DFT results

- CdZn5Te6 (space group P3m1): r2SCAN calculated density 5.623 g/cm^3, mean nearest-neighbour distance 2.664 Å, length of lattice vector a 4.358 Å, unit cell dimension c 21.64 Å, Te-site bond length averaged over the 4 nearest neighbours 2.682 Å
- orthorhombic ScIrAl2 (space group Cmcm): r2SCAN nearest-neighbour Ir–Al distance 2.51 Å, nearest-neighbour Sc–Ir distance 2.70 Å